DFT-LDA predicts that MnRhNiAl (Pmmm) has an orbital moment m_orb of the most strongly magnetic element of 0.018 μB.